{"formula": "BaAm(PO4)2", "sg": "No. 15", "xc": "r2SCAN shifted to the HSE06 gap", "n(0)": 1.96, "ε_∞": 3.83, "refractive index at 589 nm": 2.26, "optical birefringence (λ → ∞)": 0.135, "birefringence (λ = 589 nm)": 0.397, "direct optical absorption onset E_onset at 1 μm⁻¹ [eV]": 2.11}
{"formula": "RaSe3", "sg": "No. 113", "xc": "r2SCAN+rVV10 shifted to the HSE06 gap", "n(0)": 2.61, "ε_∞": 6.82, "refractive index at 589 nm": 2.92, "optical birefringence (λ → ∞)": 0.085, "birefringence (λ = 589 nm)": 0.168, "direct optical absorption onset E_onset at 1 μm⁻¹ [eV]": 2.13}
{"formula": "LiNb(PO4)2", "sg": "C2/m", "xc": "r2SCAN shifted to the HSE06 gap", "n(0)": 1.64, "ε_∞": 2.71, "refractive index at 589 nm": 1.68, "optical birefringence (λ → ∞)": 0.044, "birefringence (λ = 589 nm)": 0.053, "reciprocal dispersive power": 23}
{"formula": "BaTi2(P2O7)2", "sg": "No. 15", "xc": "r2SCAN+U shifted to the HSE06 gap", "n(0)": 1.69, "ε_∞": 2.86, "refractive index at 589 nm": 1.71, "optical birefringence (λ → ∞)": 0.029, "birefringence (λ = 589 nm)": 0.033, "reciprocal dispersive power": 46}